DFT results

formula & space group & case & method & remark & result & lab value \\
\hline
CaAgAs & P$\bar{6}$2m & holes & HSE06 + spin-orbit coupling & - & Seebeck coefficient at 300 K and a carrier concentration of 1e+18 cm⁻³ 115 μV K⁻¹; Seebeck coefficient at 300 K and a carrier concentration of 1e+19 cm⁻³ 109 μV K⁻¹; Seebeck coefficient at 300 K and a carrier concentration of 1e+20 cm⁻³ 29 μV K⁻¹ & - \\
CuAg$_{6}$ & I4/mmm & - & r2SCAN meta-GGA & - & C$_{11}$ 155 GPa; C$_{12}$ 73.3 GPa; C$_{13}$ 100 GPa; C$_{33}$ 125 GPa; C$_{44}$ 48.4 GPa; C$_{66}$ 21.5 GPa & - \\
Ba$_{2}$MgH$_{6}$ & P$\bar{3}$m1 & - & r2SCAN meta-GGA & - & m$_{e}$* 0.42 m0 & - \\
Mn2FeGe & F-43m & (100) surface, ending in MnGe over MnFe and, on the other side, ending in MnFe over MnGe & r2SCAN meta-GGA & - & surface energy averaged over both terminations 1.61 J m-2; half the trace of the mean surface stress tensor (tensile positive) 2.6 N/m & - \\
Nb$_{2}$Fe & Pmmm & - & r2SCAN meta-GGA & - & rigidity modulus 52 GPa; Young's modulus E 142 GPa & - \\
AlCrGeO$_{6}$ & P4$_{2}$nm & - & r2SCAN+U & - & aluminum electric field gradient (V$_{zz}$) -0.48 ×10²¹ V/m²; electric field gradient asymmetry η at the aluminum nucleus 0.73; magnitude of e²qQ/h at the Al site 1.71 MHz; highest-frequency Al NQR line 0.473 MHz; chromium electric field gradient (V$_{zz}$) 8.12 ×10²¹ V/m²; electric field gradient asymmetry η at the chromium nucleus 0.32 & - \\
Sr$_{2}$Ag$_{6}$Ga$_{3}$ & R$\bar{3}$c & - & r2SCAN meta-GGA & - & Sr 4d contribution to N(E$_{F}$) in states per eV per Sr atom 0.37; Ag 4d contribution to N(E$_{F}$) in states per eV per Ag atom 0.028; Ga 4s contribution to N(E$_{F}$) in states per eV per Ga atom 0.034; Ga 4p contribution to N(E$_{F}$) in states per eV per Ga atom 0.33 & - \\
non-crystalline 71SnO$_{2}$·29SiO$_{2}$ & - & - & r2SCAN+rVV10 & a learned potential made the glass; this method failed its lab check; its conductivities tend to be low & κ$_{AF}$(600 K) 0.726 W/(m·K) & - \\
Cu3Zn2Al8 & Cmmm & - & r2SCAN meta-GGA & - & absorptive part ε$_{2}$ of the interband dielectric function averaged from 800 to 2500 nm 37 & - \\
Cs$_{2}$PbUS$_{4}$ & P2/m & - & r2SCAN+rVV10 & - & conduction-band density-of-states effective mass 3.9 m0; N$_{c}$ at 300 K 1.9e+20 cm^-3; CB1–CB2 separation within the CBM spin channel 0.09 eV; hole effective mass m$_{p}$* 2.6 m0; valence-band density-of-states effective mass 5.3 m0; effective density of states at the valence band edge at 300 K 3e+20 cm^-3 & - \\
Ta$_{5}$W$_{4}$Pt & P4/mmm & - & r2SCAN meta-GGA & - & shortest Ta–W bond length 2.75 Å; shortest Ta–Pt bond length 2.82 Å & - \\
non-crystalline 81HfO$_{2}$·19TiO$_{2}$ & - & - & r2SCAN+rVV10 & a learned potential made the glass & ρ 8.480 g/cm³; elastic modulus 141.054 GPa; ⟨CN_cation⟩ 6.225; average distance between bonded atoms 2.072 Å; E$_{form}$ -3.646 eV atom⁻¹ & - \\
CdCl2-type cobalt chloride & - & - & PBEsol+U & of the electrons alone, at long wavelengths, on the crystal relaxed again in that & index of refraction (n) 1.89; birefringence Δn 0.322 & refractive index 1.51 (at 630 nm) \\
C$_{12}$H$_{28}$O$_{4}$P$_{2}$Se$_{4}$ & P$\bar{1}$ & - & r2SCAN + spin-orbit coupling & - & spin-orbit-induced spin splitting in the valence band 0.00 meV; spin-splitting parameter α of the valence band 0.00 eV Å; conduction band spin-splitting energy 0.00 meV; conduction-band spin-splitting constant α 0.00 eV Å & - \\
Zr$_{2}$PdAu$_{3}$Al$_{2}$ & P3m1 & - & r2SCAN meta-GGA & - & position of the reflectivity dip 720 nm; reflectance at the dip 43 % & - \\
Ag2TiF6 & P42/mnm & Ga on Ti's site & r2SCAN with HSE06 band edges & further charges may be stable & FWHM at 300 K of the luminescence from electron capture by a centre of charge 0 0.61 eV & - \\
LaMg$_{5}$Ir$_{2}$(100) surface & Immm & LaMg$_{5}$Ir$_{2}$ termination above LaMg$_{5}$Ir$_{2}$ & r2SCAN meta-GGA & - & outward shift δz of outer La atoms with respect to mid-slab -0.36 Å; outward shift δz of outer Ir atoms with respect to mid-slab -0.20 Å & - \\
BaPa$_{2}$S$_{6}$ & P$\bar{3}$1m & - & HSE06 hybrid DFT & - & calculated smallest direct gap 2.90 eV; calculated E$_{g}$ (with SOC) 2.76 eV; calculated minimum direct band gap with spin-orbit coupling 2.82 eV & - \\
Sr$_{3}$HfTiMnO$_{9}$ & P3m1 & in the Ba$_{3}$HfTiMnO$_{9}$ lattice & mTASK & - & calculated bandgap energy 1.9 eV & - \\
Bi$_{6}$HgO$_{4}$(AsO$_{4}$)$_{4}$ & P$\bar{1}$ & - & r2SCAN meta-GGA & - & number of 6s electrons per bismuth atom in filled states 1.8; occupied Bi 6s band center relative to the valence band maximum -7.77 eV; number of 6p electrons per bismuth atom in filled states 1.3; occupied Bi 6p band center relative to the valence band maximum -3.39 eV; number of 5d electrons per mercury atom in filled states 9.9; occupied Hg 5d band center relative to the valence band maximum -4.82 eV & - \\
C$_{28}$H$_{26}$Cu$_{2}$N$_{6}$S$_{4}$ & P$\bar{1}$ & - & r2SCAN+rVV10 shifted to the HSE06 gap & - & calculated E$_{onset}$ − E$_{g}$ 0.09 eV; threshold energy for direct absorption of 10 per micrometer 3.90 eV; optical absorption coefficient for vertical transitions at a wavelength of 589 nm 0.25 per μm; photovoltaic efficiency limit of a 0.5 μm film from direct optical transitions 15.7 % & - \\
Sn$_{2}$Ge$_{2}$O$_{7}$ & P$\bar{1}$ & - & r2SCAN meta-GGA & - & mean atomic volume 14 Å³ per atom & - \\
Cu2MgHfO4 & P2/m & temperature: 300 & Boltzmann equation in PET-MAD, on a structure that the potential relaxed and DFT didn't & - & average κ$_{L}$ at 300 K (MLIP, BTE) 8.59 W/(m·K); BTE-calculated κ$_{latt}$ in the direction of easiest heat flow at 300 K (ML interatomic potential) 11.87 W/(m·K); min. principal κ$_{L}$ (300 K, BTE, MLIP) 5.63 W/(m·K); ratio of largest to smallest principal lattice thermal conductivity at 300 K from the phonon Boltzmann equation with a machine-learnt potential 2.11; mean phonon thermal conductivity κ$_{ph}$ at 300 K for isotopically pure material (Boltzmann transport, machine-learned force field) 8.72 W/(m·K); average phonon broadening relative to mode frequency at 300 K from the BTE with a machine-learning force field 2.33 % & - \\
SmCuS$_{2}$(010) surface & P2$_{1}$/c & Sm termination above S, from the bulk band edges & HSE06 hybrid DFT & 4f levels left out & surface IP 3.9 eV & - \\
AuAsS & Pca21 & - & phonons at Γ and the response to a field (r2SCAN+D4) & - & static dielectric constant ε$_{s}$ (AMSET input) 15.7; effective PO phonon energy ħω_PO 17 meV & - \\
Bi12SiO20 & I23 & - & SCAN & - & lattice constant a 10.120 Å & a = 10.104 Å (sillenite, single crystal) \\
Re$_{2}$S$_{2}$TeSe & Imm2 & - & HISS & - & E$_{mix}$ (ref. ReSTe and ReSSe, both F$\bar{4}$3m) 14.31 meV per atom & - \\
Sm2(Se2O5)2(SeO3) & P21/c & - & r2SCAN+rVV10 & - & shortest Se–O bond length 1.65 Å; shortest Sm–O bond length 2.32 Å & - \\
La2CoSn & R3m & -0.8% biaxial strain in the (11-20) plane & PBEsol+DMFT & - & largest local d moment surviving at long times in the paramagnet 0.290 μB; highest instantaneous on-site magnetic moment of the d electrons 1.515 μB; quasiparticle mass enhancement 1.225 & - \\
Ta$_{3}$W$_{2}$ & I4/mmm & - & BLYP & - & electronic DOS in a window of about ±0.2 eV centered on the Fermi energy 0.934 states/eV per atom & - \\
diamond cubic silicon & Fd$\bar{3}$m & Ge-Sn pair (Ge$_{Si}$–Sn$_{Si}$) & HSE06 hybrid DFT & - & net magnetic moment of the defect with charge 0 0 μB & - \\
non-crystalline Hf$_{16.67}$Si$_{16.67}$O$_{66.67}$ & - & vacant O site, site-to-site average & HSE06 hybrid DFT & this method missed its lab check; a learned potential made the glass & vertical charge transition level above the VBM, charge +1 to +2 0.89 eV; E$_{C}$ − E$_{t}$, vertical transition +1 → +2 5.05 eV; vertical charge transition level above the VBM, charge +1 to 0 4.94 eV; E$_{C}$ − E$_{t}$, vertical transition +1 → 0 1.00 eV; vertical charge transition level above the VBM, charge 0 to +1 0.71 eV; E$_{C}$ − E$_{t}$, vertical transition 0 → +1 5.23 eV & - \\